Calculated properties

Q: What does r²SCAN+U give for monoclinic ZnCo3(P2O7)2 in P2_1/c, No. 14?
A: The 2p-projected electron count per O site in the occupied bands is 5.1 and the band center ε_2p − E_VBM of occupied O states is -3.84 eV.

Task: estimate the r²SCAN+rVV10 result for orthorhombic KYZnTe3 in Cmcm, No. 63.
Answer: 3p-projected electron count per K site in the occupied bands 6.0, band center ε_3p − E_VBM of occupied K states -13.99 eV, 4d-projected electron count per Y site in the occupied bands 1.9, 3d-projected electron count per Zn site in the occupied bands 10, band center ε_3d − E_VBM of occupied Zn states -6.97 eV and 5s-projected electron count per Te site in the occupied bands 1.8

Task: estimate the r²SCAN+rVV10 result for monoclinic Ge2SiF8 in C2/m, No. 12.
Answer: 4s-projected electron count per Ge site in the occupied bands 1.8, band center ε_4s − E_VBM of occupied Ge states -3.46 eV, 4p-projected electron count per Ge site in the occupied bands 0.9, band center ε_4p − E_VBM of occupied Ge states -3.59 eV, 3p-projected electron count per Si site in the occupied bands 0.7 and band center ε_3p − E_VBM of occupied Si states -5.84 eV

Task: estimate the r2SCAN result for rhombohedral Ni3Zn3Ge in R-3m, No. 166.
Answer: 4p-projected electron count per Ge site in the occupied bands 3.4 and centre of gravity of the occupied Ge 4p states with respect to the Fermi energy -4.42 eV

Task: estimate the r2SCAN result for rhombohedral Mg2Zn7 in R-3m, No. 166.
Answer: 3d-projected electron count per Zn site in the occupied bands 10 and centre of gravity of the occupied Zn 3d states with respect to the Fermi energy -8.08 eV

Q: What does r2SCAN give for hexagonal La2Pd2GeBi in P-6m2, No. 187?
A: The 4s-projected electron count per Ge site in the occupied bands is 1.4, the centre of gravity of the occupied Ge 4s states with respect to the Fermi energy is -8.12 eV, the 4p-projected electron count per Ge site in the occupied bands is 3.0, the centre of gravity of the occupied Ge 4p states with respect to the Fermi energy is -1.73 eV, the 6s-projected electron count per Bi site in the occupied bands is 1.6 and the centre of gravity of the occupied Bi 6s states with respect to the Fermi energy is -11.05 eV.

Task: estimate the r²SCAN+rVV10 result for C18H4Cl4N4S4 in P-1.
Answer: 2p-projected electron count per C site in the occupied bands 2.4, band center ε_2p − E_VBM of occupied C states -6.29 eV, 1s-projected electron count per H site in the occupied bands 0.7, band center ε_1s − E_VBM of occupied H states -7.06 eV, 2p-projected electron count per N site in the occupied bands 3.3 and band center ε_2p − E_VBM of occupied N states -4.71 eV

Task: estimate the r2SCAN result for orthorhombic Li3TcH6 in Pnnm, No. 58.
Answer: 4d-projected electron count per Tc site in the occupied bands 6.5, centre of gravity of the occupied Tc 4d states with respect to the Fermi energy -2.65 eV, 1s-projected electron count per H site in the occupied bands 1.3 and centre of gravity of the occupied H 1s states with respect to the Fermi energy -5.08 eV

Q: What does r2SCAN give for monoclinic LaMoO4F (lanthanum fluoride molybdate) in P2_1/c, No. 14?
A: The 2p-projected electron count per O site in the occupied bands is 4.7, the band center ε_2p − E_VBM of occupied O states is -1.66 eV, the 2p-projected electron count per F site in the occupied bands is 5.5 and the band center ε_2p − E_VBM of occupied F states is -1.97 eV.

Task: estimate the r2SCAN result for tetragonal CaHf2Pt2 in I4/mmm, No. 139.
Answer: 5d-projected electron count per Hf site in the occupied bands 3.1, centre of gravity of the occupied Hf 5d states with respect to the Fermi energy -2.71 eV, 5d-projected electron count per Pt site in the occupied bands 8.8 and centre of gravity of the occupied Pt 5d states with respect to the Fermi energy -4.43 eV

Q: What does r2SCAN give for rhombohedral Ba2YbBiO6 in R-3, No. 148?
A: The 6s-projected electron count per Bi site in the occupied bands is 1.0, the band center ε_6s − E_VBM of occupied Bi states is -8.87 eV, the 6p-projected electron count per Bi site in the occupied bands is 1.1, the band center ε_6p − E_VBM of occupied Bi states is -4.27 eV, the 2p-projected electron count per O site in the occupied bands is 5.1 and the band center ε_2p − E_VBM of occupied O states is -2.05 eV.

Task: estimate the r2SCAN result for monoclinic Mg3RhGa4 in C2/m, No. 12.
Answer: 4d-projected electron count per Rh site in the occupied bands 8.6, centre of gravity of the occupied Rh 4d states with respect to the Fermi energy -2.79 eV, 4s-projected electron count per Ga site in the occupied bands 1.3, centre of gravity of the occupied Ga 4s states with respect to the Fermi energy -6.67 eV, 4p-projected electron count per Ga site in the occupied bands 2.6 and centre of gravity of the occupied Ga 4p states with respect to the Fermi energy -3.49 eV

Q: What does r2SCAN give for ZrIrSi2 in Cmcm?
A: The 4d-projected electron count per Zr site in the occupied bands is 3.1, the centre of gravity of the occupied Zr 4d states with respect to the Fermi energy is -2.51 eV, the 5d-projected electron count per Ir site in the occupied bands is 8.1, the centre of gravity of the occupied Ir 5d states with respect to the Fermi energy is -3.58 eV, the 3p-projected electron count per Si site in the occupied bands is 2.8 and the centre of gravity of the occupied Si 3p states with respect to the Fermi energy is -4.44 eV.

Task: estimate the r2SCAN result for monoclinic CoRuSb4 in P2/m, No. 10.
Answer: 4d-projected electron count per Ru site in the occupied bands 7.6, band center ε_4d − E_VBM of occupied Ru states -2.43 eV, 3d-projected electron count per Co site in the occupied bands 8.1, band center ε_3d − E_VBM of occupied Co states -1.68 eV, 5s-projected electron count per Sb site in the occupied bands 1.7 and band center ε_5s − E_VBM of occupied Sb states -9.47 eV

Q: What does r2SCAN give for tetragonal Hf3ZrAu2 in P4mm, No. 99?
A: The 5d-projected electron count per Hf site in the occupied bands is 3.0, the centre of gravity of the occupied Hf 5d states with respect to the Fermi energy is -1.96 eV, the 4d-projected electron count per Zr site in the occupied bands is 3.1, the centre of gravity of the occupied Zr 4d states with respect to the Fermi energy is -1.66 eV, the 5d-projected electron count per Au site in the occupied bands is 9.5 and the centre of gravity of the occupied Au 5d states with respect to the Fermi energy is -5.36 eV.

Q: What does r2SCAN give for orthorhombic La2Rh7P4 in Pmn2_1, No. 31?
A: The 3p-projected electron count per P site in the occupied bands is 3.4 and the centre of gravity of the occupied P 3p states with respect to the Fermi energy is -4.90 eV.

Task: estimate the r2SCAN result for tetragonal MnAu in P4/mmm, No. 123.
Answer: 3d-projected electron count per Mn site in the occupied bands 5.5, centre of gravity of the occupied Mn 3d states with respect to the Fermi energy -3.55 eV, 5d-projected electron count per Au site in the occupied bands 9.7 and centre of gravity of the occupied Au 5d states with respect to the Fermi energy -5.20 eV

Q: What does r2SCAN give for monoclinic VPd2Cu2 in C2/m, No. 12?
A: The 3d-projected electron count per V site in the occupied bands is 3.8, the centre of gravity of the occupied V 3d states with respect to the Fermi energy is -2.01 eV, the 4d-projected electron count per Pd site in the occupied bands is 9.3, the centre of gravity of the occupied Pd 4d states with respect to the Fermi energy is -3.45 eV, the 3d-projected electron count per Cu site in the occupied bands is 9.7 and the centre of gravity of the occupied Cu 3d states with respect to the Fermi energy is -2.88 eV.

Task: estimate the r2SCAN result for tetragonal WMoCr in I4mm, No. 107.
Answer: 5d-projected electron count per W site in the occupied bands 4.9, centre of gravity of the occupied W 5d states with respect to the Fermi energy -3.00 eV, 4d-projected electron count per Mo site in the occupied bands 5.2, centre of gravity of the occupied Mo 4d states with respect to the Fermi energy -2.93 eV, 3d-projected electron count per Cr site in the occupied bands 5.1 and centre of gravity of the occupied Cr 3d states with respect to the Fermi energy -2.29 eV

Q: What does r2SCAN give for cubic Cu4InGe in F-43m, No. 216?
A: The 3d-projected electron count per Cu site in the occupied bands is 9.8, the centre of gravity of the occupied Cu 3d states with respect to the Fermi energy is -3.11 eV, the 5s-projected electron count per In site in the occupied bands is 1.3, the centre of gravity of the occupied In 5s states with respect to the Fermi energy is -5.69 eV, the 5p-projected electron count per In site in the occupied bands is 2.3 and the centre of gravity of the occupied In 5p states with respect to the Fermi energy is -4.47 eV.

Task: estimate the r2SCAN result for triclinic LiEuP3O9 in P-1, No. 2.
Answer: 5d-projected electron count per Eu site in the occupied bands 0.7, band center ε_5d − E_VBM of occupied Eu states -8.24 eV, 4f-projected electron count per Eu site in the occupied bands 7.0, band center ε_4f − E_VBM of occupied Eu states -0.07 eV, 3p-projected electron count per P site in the occupied bands 0.8 and band center ε_3p − E_VBM of occupied P states -9.59 eV

Q: What does r²SCAN+U give for trigonal LiPbMnCl6 in P-31c, No. 163?
A: The 6s-projected electron count per Pb site in the occupied bands is 1.9, the centre of gravity of the occupied Pb 6s states with respect to the Fermi energy is -6.35 eV, the 6p-projected electron count per Pb site in the occupied bands is 1.2, the 3d-projected electron count per Mn site in the occupied bands is 5.1, the centre of gravity of the occupied Mn 3d states with respect to the Fermi energy is -3.68 eV and the 3p-projected electron count per Cl site in the occupied bands is 5.5.

Task: estimate the r2SCAN result for orthorhombic MgPtCuAu in Pmmm, No. 47.
Answer: 5d-projected electron count per Pt site in the occupied bands 9.3, centre of gravity of the occupied Pt 5d states with respect to the Fermi energy -3.24 eV, 3d-projected electron count per Cu site in the occupied bands 9.8, centre of gravity of the occupied Cu 3d states with respect to the Fermi energy -2.71 eV, 5d-projected electron count per Au site in the occupied bands 9.7 and centre of gravity of the occupied Au 5d states with respect to the Fermi energy -5.26 eV

Task: estimate the r²SCAN+U result for Li8FeO6 in P-1.
Answer: 3d-projected electron count per Fe site in the occupied bands 5.7, band center ε_3d − E_VBM of occupied Fe states -5.45 eV, 2p-projected electron count per O site in the occupied bands 5.3 and band center ε_2p − E_VBM of occupied O states -1.91 eV

Task: estimate the r²SCAN+rVV10 result for orthorhombic TlHgCl3 in Pnma, No. 62.
Answer: 6s-projected electron count per Tl site in the occupied bands 2.0, band center ε_6s − E_VBM of occupied Tl states -2.93 eV, 6p-projected electron count per Tl site in the occupied bands 0.8, 5d-projected electron count per Hg site in the occupied bands 10, band center ε_5d − E_VBM of occupied Hg states -5.60 eV and 3p-projected electron count per Cl site in the occupied bands 5.5

Task: estimate the r2SCAN result for BaSrAu2In2 in P-3m1.
Answer: 5p-projected electron count per In site in the occupied bands 2.7 and centre of gravity of the occupied In 5p states with respect to the Fermi energy -1.89 eV

Q: What does r²SCAN+rVV10 give for triclinic C20H34N4O18U2 in P-1, No. 2?
A: The 5f-projected electron count per U site in the occupied bands is 2.5, the band center ε_5f − E_VBM of occupied U states is -2.72 eV, the 2p-projected electron count per C site in the occupied bands is 2.6, the band center ε_2p − E_VBM of occupied C states is -5.69 eV, the 2p-projected electron count per O site in the occupied bands is 4.6 and the band center ε_2p − E_VBM of occupied O states is -3.84 eV.

Task: estimate the r2SCAN result for tetragonal RbAg2AsO4 in I-42m, No. 121.
Answer: 4p-projected electron count per As site in the occupied bands 1.2, band center ε_4p − E_VBM of occupied As states -5.70 eV, 2p-projected electron count per O site in the occupied bands 5.1 and band center ε_2p − E_VBM of occupied O states -3.56 eV

Q: What does r2SCAN give for La2Ni3Cu in Fmmm?
A: The 3d-projected electron count per Cu site in the occupied bands is 9.7 and the centre of gravity of the occupied Cu 3d states with respect to the Fermi energy is -3.31 eV.

Q: What does r2SCAN give for tetragonal Ti2Ru in I4/mmm, No. 139?
A: The 3d-projected electron count per Ti site in the occupied bands is 2.9, the centre of gravity of the occupied Ti 3d states with respect to the Fermi energy is -1.54 eV, the 4d-projected electron count per Ru site in the occupied bands is 7.4 and the centre of gravity of the occupied Ru 4d states with respect to the Fermi energy is -2.74 eV.

Task: estimate the r2SCAN result for tetragonal Ba2Pt3ZnSn4 in P-4m2, No. 115.
Answer: 5s-projected electron count per Sn site in the occupied bands 1.6, centre of gravity of the occupied Sn 5s states with respect to the Fermi energy -7.47 eV, 5p-projected electron count per Sn site in the occupied bands 3.1 and centre of gravity of the occupied Sn 5p states with respect to the Fermi energy -2.88 eV

Task: estimate the r2SCAN result for orthorhombic CaMg6Ga6 in Immm, No. 71.
Answer: 4s-projected electron count per Ga site in the occupied bands 1.4, centre of gravity of the occupied Ga 4s states with respect to the Fermi energy -6.15 eV, 4p-projected electron count per Ga site in the occupied bands 2.8 and centre of gravity of the occupied Ga 4p states with respect to the Fermi energy -3.29 eV